Calculated properties

G-phase Ta6Fe16Si7 [No. 225]
functional: r2SCAN
nearest-neighbour bond length d(Fe–Si): 2.31 angstrom
nearest-neighbour bond length d(Ta–Fe): 2.75 angstrom

Rh2InGa [No. 123]
functional: r2SCAN
nearest-neighbour bond length d(Rh–Ga): 2.59 angstrom
nearest-neighbour bond length d(Rh–In): 2.81 angstrom

NiCoCl4 [No. 10]
functional: r2SCAN+U+rVV10
nearest-neighbour bond length d(Ni–Cl): 2.40 angstrom
nearest-neighbour bond length d(Co–Cl): 2.44 angstrom

Rb2AgAs3Se6 [No. 14]
functional: r2SCAN+rVV10
nearest-neighbour bond length d(As–Se): 2.33 angstrom
nearest-neighbour bond length d(Ag–Se): 2.63 angstrom
nearest-neighbour bond length d(Rb–Se): 3.42 angstrom

Y6GeSb3Se2 [C2/m]
functional: r2SCAN+rVV10
nearest-neighbour bond length d(Y–Ge): 2.90 angstrom
nearest-neighbour bond length d(Y–Se): 2.97 angstrom
nearest-neighbour bond length d(Y–Sb): 3.02 angstrom

TlPaSiO5 [No. 15]
functional: r2SCAN
nearest-neighbour bond length d(Si–O): 1.64 angstrom
nearest-neighbour bond length d(Pa–O): 2.11 angstrom
nearest-neighbour bond length d(Tl–O): 2.63 angstrom

MgIn [No. 12]
functional: r2SCAN
nearest-neighbour bond length d(Mg–In): 3.08 angstrom

SrPb2IrO6 [No. 14]
functional: r2SCAN
nearest-neighbour bond length d(Ir–O): 1.93 angstrom
nearest-neighbour bond length d(Pb–O): 2.44 angstrom
nearest-neighbour bond length d(Sr–O): 2.45 angstrom

Y2Ni4CuGe3 [No. 115]
functional: r2SCAN
nearest-neighbour bond length d(Ni–Ge): 2.31 angstrom
nearest-neighbour bond length d(Ni–Cu): 2.35 angstrom
nearest-neighbour bond length d(Y–Ni): 3.07 angstrom

Y4CuSe3 [Cmmm]
functional: r2SCAN
nearest-neighbour bond length d(Y–Cu): 2.80 angstrom
nearest-neighbour bond length d(Y–Se): 2.88 angstrom

LiNd2RhO6 [P21/c]
functional: r2SCAN
nearest-neighbour bond length d(Rh–O): 1.93 angstrom
nearest-neighbour bond length d(Li–O): 2.02 angstrom
nearest-neighbour bond length d(Nd–O): 2.36 angstrom

wurtz-stannite Ag2CdSiS4
functional: r2SCAN
nearest-neighbour bond length d(Si–S): 2.13 angstrom
nearest-neighbour bond length d(Ag–S): 2.52 angstrom
nearest-neighbour bond length d(Cd–S): 2.53 angstrom

CrNpO4(OH)2 [No. 2]
functional: r2SCAN
nearest-neighbour bond length d(O–H): 0.97 angstrom
nearest-neighbour bond length d(Np–O): 1.91 angstrom
nearest-neighbour bond length d(Cr–O): 1.94 angstrom

Ti3FePd2Al3 [No. 189]
functional: r2SCAN
nearest-neighbour bond length d(Ti–Fe): 2.39 angstrom
nearest-neighbour bond length d(Pd–Al): 2.70 angstrom

Li2ErTmS4 [No. 10]
functional: r2SCAN
nearest-neighbour bond length d(Tm–S): 2.69 angstrom
nearest-neighbour bond length d(Er–S): 2.70 angstrom
nearest-neighbour bond length d(Li–S): 2.71 angstrom

Rb3P2Cl9 [No. 164]
functional: r2SCAN+rVV10
nearest-neighbour bond length d(P–Cl): 2.23 angstrom
nearest-neighbour bond length d(Rb–Cl): 3.38 angstrom

MnFe3Cr2(PO4)6 [No. 1]
functional: r2SCAN+U
nearest-neighbour bond length d(P–O): 1.49 angstrom
nearest-neighbour bond length d(Mn–O): 1.88 angstrom
nearest-neighbour bond length d(Fe–O): 1.89 angstrom
nearest-neighbour bond length d(Cr–O): 1.99 angstrom

Li3Cu2FeO6 [No. 12]
functional: r2SCAN+U
nearest-neighbour bond length d(Cu–O): 1.98 angstrom
nearest-neighbour bond length d(Fe–O): 2.02 angstrom
nearest-neighbour bond length d(Li–O): 2.05 angstrom

Ti5TaIn4 [No. 123]
functional: r2SCAN
nearest-neighbour bond length d(Ti–Ta): 2.92 angstrom
d_NN(In–In): 2.97 angstrom
d_NN(Ti–Ti): 2.97 angstrom

Y2CoNi3 [R-3m]
functional: r2SCAN
nearest-neighbour bond length d(Co–Ni): 2.52 angstrom
nearest-neighbour bond length d(Y–Ni): 2.95 angstrom

Rb5KAu6 [Immm]
functional: r2SCAN
nearest-neighbour bond length d(K–Au): 3.44 angstrom
nearest-neighbour bond length d(Rb–Au): 3.49 angstrom

Ti2CoNi5 [No. 55]
functional: r2SCAN
nearest-neighbour bond length d(Ti–Co): 2.49 angstrom
d_NN(Ni–Ni): 2.51 angstrom

La2Rh6P [No. 225]
functional: r2SCAN
nearest-neighbour bond length d(Rh–P): 2.27 angstrom
nearest-neighbour bond length d(La–Rh): 3.02 angstrom

Sc5ZrIr6 [Immm]
functional: r2SCAN
nearest-neighbour bond length d(Zr–Ir): 2.78 angstrom
nearest-neighbour bond length d(Sc–Ir): 2.79 angstrom

Rb4Pu3HfSe8 [No. 166]
functional: r2SCAN+rVV10
nearest-neighbour bond length d(Hf–Se): 2.73 angstrom
nearest-neighbour bond length d(Pu–Se): 2.93 angstrom
nearest-neighbour bond length d(Rb–Se): 3.37 angstrom

ZnIn2Se4 [No. 156]
functional: r2SCAN+rVV10
nearest-neighbour bond length d(Zn–Se): 2.41 angstrom
nearest-neighbour bond length d(In–Se): 2.56 angstrom

Cs2ScV3F12 [No. 166]
functional: r2SCAN+U
nearest-neighbour bond length d(V–F): 2.00 angstrom
nearest-neighbour bond length d(Sc–F): 2.01 angstrom
nearest-neighbour bond length d(Cs–F): 3.20 angstrom

NaMnInF6 [P42nm]
functional: r2SCAN+U
nearest-neighbour bond length d(In–F): 2.08 angstrom
nearest-neighbour bond length d(Mn–F): 2.11 angstrom
nearest-neighbour bond length d(Na–F): 2.22 angstrom

Ba2CuP2 [No. 12]
functional: r2SCAN+rVV10
d_NN(P–P): 2.30 angstrom
nearest-neighbour bond length d(Cu–P): 2.34 angstrom
nearest-neighbour bond length d(Ba–P): 3.20 angstrom
d_NN(Ba–Ba): 3.31 angstrom

V2RuPt [C2/m]
functional: r2SCAN
d_NN(V–V): 2.35 angstrom
nearest-neighbour bond length d(V–Ru): 2.60 angstrom
nearest-neighbour bond length d(V–Pt): 2.64 angstrom

C24H16Cl4Cu2FeN8 [No. 2]
functional: r2SCAN+rVV10
nearest-neighbour bond length d(C–H): 1.08 angstrom
nearest-neighbour bond length d(C–N): 1.17 angstrom
d_NN(C–C): 1.38 angstrom
nearest-neighbour bond length d(C–Cl): 1.73 angstrom
nearest-neighbour bond length d(Cu–C): 1.87 angstrom
nearest-neighbour bond length d(Fe–N): 1.89 angstrom

Ag3Te2Se4 [No. 12]
functional: r2SCAN+rVV10
nearest-neighbour bond length d(Te–Se): 2.52 angstrom
nearest-neighbour bond length d(Ag–Se): 2.60 angstrom